DFT results

Formula; Space group; Functional; Remark; Result
BaZnTiO4; Cc; r²SCAN; -; magnetic moment 0.00 μB per formula unit
ZrVSe4; Pc; RPBE; another spin order may be lower; net moment per formula unit 1.02 μB
Na2MgPb; P63/mmc; r²SCAN; -; magnetic moment 0.00 μB per formula unit
Fe2Pd5Pt; Pbam; r²SCAN; -; magnetic moment per formula unit 9.09 μB
MgPtCl4; Cmmm; r²SCAN; -; net moment per formula unit 0.00 μB
Hf₃Al₃C; Fd3̄m; r²SCAN; -; total magnetic moment 0.00 μB/formula unit
Mg₂Pt₃Sn₂; R3m; r²SCAN; -; net moment 0.00 μB/formula unit
Ti₂MoCo; P4/mmm; r²SCAN; -; magnetic moment per formula unit 0.37 μB
FeBrCl₂; C2/c; r2SCAN+U+rVV10; -; total spin moment per formula unit 0.00 μB
Mn2AgSnTe4; I-42m; GGA-PBEsol; -; total magnetic moment 0.00 μB per formula unit
CaAl₄As₄; P3̄m1; r²SCAN; -; net moment 0.00 μB/formula unit
Ra₂LaTaO₆; Fm3̄m; HSE; -; magnetic moment per formula unit 0.00 μB
BaFe2Si2N; I4/mmm; r2SCAN+rVV10; another spin order may be lower; magnetic moment 3.41 μB/formula unit
Y₂Rh; C2/m; r²SCAN; -; magnetic moment per formula unit 0.32 μB
Ce₂OS₂; Pnma; r²SCAN; -; magnetic moment 2.0 μB per formula unit
VNi₂Pt; I4/mmm; r²SCAN; -; total magnetic moment per formula unit 0.00 μB
GeIrO3; P-3m1; r²SCAN; -; total magnetic moment per formula unit 0.00 μB
HfV₃O₈; C222; r²SCAN; another spin order may be lower; magnetic moment per formula unit 3.0 μB
rock salt VH; Fm3̄m; GGA-PBE; -; total spin moment 0.00 μB/formula unit
Co₃AgCu₂Au₂; R3m; GGA-PBEsol; another spin order may be lower; total magnetic moment 5.22 μB/formula unit
V₂ReS₃Se₃; Cm; r2SCAN+D3(BJ); another spin order may be lower; magnetic moment per formula unit 0.99 μB
GdBiTe₃; R3m; r2SCAN+rVV10; -; magnetic moment per formula unit 0.00 μB
Mn3FeSn2F12; C2; HISS; another spin order may be lower; magnetic moment 19.00 μB/formula unit
brannerite-type ZnV2O6; C2/m; r²SCAN; -; net magnetisation 0.00 μB per formula unit